DFT results

According to r2SCAN with HSE06 band edges, the Znᵢ defect in sanmartinite (O₄WZn) (remark: further charges may be stable) has a number of singly occupied orbitals in the +2 charge state of 0.00, a number of singly occupied orbitals in the +1 charge state of 1 and a number of singly occupied orbitals in the 0 charge state of 0.00. According to r2SCAN, the (010) surface plane of BaNi₂S₄ (P2₁/m) (half a layer of NiS₂ termination above BaNiS₂) has an ESS − EV (filled surface states) of 0.19 eV, an energy separation of unfilled surface states below the conduction-band bottom of 0.38 eV and an average surface stress (fxx + fyy)/2 (positive in tension) of -0.1 N/m. According to HSE06 with spin–orbit coupling, electrons as charge carriers in InNbO₄ (Pnc2) has a (S²σ/τ)_max at T = 300 K of 22 ×10¹⁰ W/(m K² s), a (S²σ/τ)_max at T = 600 K of 30 ×10¹⁰ W/(m K² s) and a (S²σ/τ)_max at T = 900 K of 30 ×10¹⁰ W/(m K² s). According to r2SCAN, MoSi2-type Ti2Pd (I4/mmm) (+1.5% biaxial strain in the (110) plane, other dimensions held) has a lowest zone-centre optic mode frequency (negative when imaginary) of 138.4 1/cm. According to r2SCAN, Ti3ZnCN (P-3m1) has an ε2^inter(3 eV) of 12 and an ε2^inter(5 eV) of 11. According to r2SCAN, Cu₂Ga₈Pd (C2/m) has a Vzz at the Pd nucleus of 1.23 ×10²¹ V/m², an EFG asymmetry parameter η at the Pd site of 0.17, a Pd quadrupolar coupling magnitude of 19.6 MHz, a highest Pd NQR frequency of 5.85 MHz, a Vzz at the Cu nucleus of 1.01 ×10²¹ V/m² and an EFG asymmetry parameter η at the Cu site of 0.75. According to r2SCAN, AuNSr₂ (R3m) has a ΔHf of -0.74 eV per atom. According to r2SCAN+U, Bi₂NiO₆ (P4₂/mnm) (at 300 K) has a cubic force at classical thermal amplitudes (% of harmonic) of 15, a 4ph percentage of the scattering rate of heat-carrying modes of 7 and a coherence contribution to lattice thermal conductivity in percent of 3. At the r2SCAN level, CoN₆Ti₅ (C2/m) shows a calculated bandgap of 0.00 eV. At the r2SCAN+rVV10 level, K₈O₆Pu (R-3) shows an ωp of 0.51 eV, a root-mean-square Fermi velocity of 1.93 ×10⁵ m/s, a λ × ρ0 of 627 ×10⁻¹⁶ Ω m², an ωp,min of 0.07 eV, an ωp,max of 0.62 eV and a product of bulk resistivity and mean free path (ρ0λ) along the optimal axis of 440 ×10⁻¹⁶ Ω m². According to r2SCAN, LaN₃Ni (C2/m) has an occupation n_5d per La atom of 1.5, an occupied La 5d band center relative to the valence band maximum of -2.97 eV, an occupation n_4f per La atom of 0.2, an occupied La 4f band center relative to the valence band maximum of -2.35 eV, an occupation n_3d per Ni atom of 8.5 and an occupied Ni 3d band center relative to the valence band maximum of -2.25 eV. According to r2SCAN+rVV10, TeF6 (Pnma) has a mean Bader atomic volume of tellurium of 7.5 Å3 and a mean Bader atomic volume of fluorine of 14.8 Å3. According to HSE06, AsBe₂GeP₃Si (P1) has a calculated bandgap of 1.46 eV. At the r2SCAN+D3(BJ) level, CSSeTa₂ (Cm) shows an average volume per atom of 16.5 Å3/atom. At the r2SCAN+U shifted to the HSE06 gap level, TiTa3(PO4)6 (P1) shows a calculated offset of the absorption onset above the band gap of 0.04 eV, a direct absorption edge (α = 10 μm⁻¹) of 5.32 eV, an absorption coefficient at 589 nm from direct transitions of 0.93 per μm and a maximum theoretical PV efficiency for a 0.5-micrometer-thick absorber (direct absorption only) of 13.0 %. At the r2SCAN with HSE06 band edges level, CoSi₂ deposited on 3C-SiC (001) (remark: this method failed its lab check) shows an electron barrier height of 0.57 eV and a hole barrier height of 1.66 eV. Experimentally, CoSi2 on SiC has a Schottky barrier for electrons of 1.05 eV (n-type, lightly doped) and a Schottky barrier for holes of 1.9 eV (p-type, lightly doped). At the r2SCAN level, Cu₂NiSc₃ (Cmmm) shows a dNN(Sc–Ni) of 2.73 Å and a dNN(Sc–Cu) of 2.77 Å. According to r2SCAN, Cu₁₇Sc₂ (P6₃/mmc) has a ΔHf of -0.07 eV per atom. At the r2SCAN level, Al₅Cu₃Sc₂ (Cmc2₁) shows a bulk resistivity at room temperature of 29.0 micro-ohm cm. At the r2SCAN level, CaNi₂Sb₂ (C2/m) shows a Fermi-level DOS including spin-orbit effects of 0.47 per eV per atom. At the r2SCAN level, CoNiRhTi (Pmmm) shows a Vzz at the Ti nucleus of 0.64 ×10²¹ V/m², an EFG asymmetry parameter η at the Ti site of 0.58, a Ti quadrupolar coupling magnitude of 3.83 MHz, a highest Ti NQR frequency of 0.791 MHz, a Vzz at the Co nucleus of 2.37 ×10²¹ V/m² and an EFG asymmetry parameter η at the Co site of 0.21. At the r2SCAN level, HfInO₆Sr₂ (P2₁/c) (remark: without LO-TO splitting) shows a highest-frequency Γ mode without LO–TO splitting of 731 1/cm. At the r2SCAN+rVV10 level, C8H4N2O2 (P21/c) shows an occupation n_2p per N atom of 3.6 and an occupied N 2p band center relative to the valence band maximum of -3.94 eV. At the r2SCAN level, Pd₆Pr₃Sb₅ (Pmmn) shows a crystallographic density Dx of 8.98 g cm⁻³, a decomposition energy (negative if stable) of -15 meV per atom and a DOS at the Fermi level of 0.43 per eV per atom. According to r2SCAN+U, AlLa₂MnO₆ (P4/mmm) has an Al quadrupolar coupling magnitude of 4.52 MHz and a highest Al NQR frequency of 1.36 MHz. According to r2SCAN, Ga₂La₈Sn (C2/m) has an average volume per atom of 31.2 Å3/atom. According to r2SCAN, the neutral Hᵢ defect in Ca₃O₆U (R-3) (40-atom cell, from the pure elements) (remark: doubtful: it includes the strain energy of another functional's geometry) has a ΔEf of 0.29 eV. According to r2SCAN+rVV10, N₂SrZr (P4/nmm) has a calculated lowest direct bandgap of 1.67 eV. According to r2SCAN+rVV10, Ce₃K₃Se₈Ti (R-3m) has an ωp of 0.24 eV, a root-mean-square Fermi velocity of 0.56 ×10⁵ m/s, a λ × ρ0 of 698 ×10⁻¹⁶ Ω m², an ωp,min of 0.08 eV, an ωp,max of 0.29 eV and a product of bulk resistivity and mean free path (ρ0λ) along the optimal axis of 492 ×10⁻¹⁶ Ω m². At the r2SCAN level, C15 Ir₂Sc (Fd-3m) shows a σ_abs/V for a small spherical nanoparticle in water at λ = 400–700 nm of 8.0 μm²/μm³ and a σ_abs/V for a small spherical nanoparticle in water at λ = 700–1350 nm of 2.9 μm²/μm³. According to r2SCAN shifted to the HSE06 gap, EuHIO (C2/m) has a calculated offset of the absorption onset above the band gap of 0.43 eV, a direct absorption edge (α = 10 μm⁻¹) of 3.35 eV, an absorption coefficient at 589 nm from direct transitions of 0.00 per μm and a maximum theoretical PV efficiency for a 0.5-micrometer-thick absorber (direct absorption only) of 3.7 %. According to r2SCAN, Ni₂RhSb (P4/mmm) has an ε2^inter(3 eV) of 12 and an ε2^inter(5 eV) of 8.5.